SrPdNpSe3 (No. 11), 237Np Mössbauer resonance; r²SCAN+rVV10; Np Mössbauer shift δ (w.r.t. NpAl2): 14 mm/s
Li5NpO6 (No. 12), 237Np Mössbauer resonance; r²SCAN; Np Mössbauer shift δ (w.r.t. NpAl2): -85 mm/s; signed quadrupole coupling constant (QCC) of Np: 36.76 mm/s; neptunium electric field gradient (V_zz): 18.8 ×10²¹ V/m²; Np-site field-gradient asymmetry parameter: 0.24
Li8NpO6 (No. 148), 237Np Mössbauer resonance; r²SCAN; Np Mössbauer shift δ (w.r.t. NpAl2): -11 mm/s
SrCuNpSe4 (No. 11), 237Np Mössbauer resonance; r²SCAN; Np Mössbauer shift δ (w.r.t. NpAl2): 19 mm/s